Task: estimate the AM05 result for In substituting for Ta in wolframite-type ScTaO4 (space group P2/c) (1 in 8) (remark: doubtful: it includes the strain energy of another functional's geometry).
Answer: substitution energy E<sub>sub</sub> 9.5 eV

Q: What does HSE06 hybrid DFT give for AuNaC<sub>2</sub> (space group P4/mmm, tetragonal) (+2% biaxial strain in (001), no Poisson relaxation)?
A: The theoretical minimum direct energy gap is 2.284 eV, the strain energy is 2.187 meV atom⁻¹ and the mean biaxial stress (tension positive) is 0.889 GPa.